DFT results

SrMgAg₂Al (space group I4̄m2)
functional: r2SCAN
G-modulus: 14.7 GPa
modulus of elasticity: 40.3 GPa
Poisson's ratio: 0.37
density ρ: 5.04 g/cm^3
bulk modulus: 52.5 GPa
elastic anisotropy (universal index): 1.3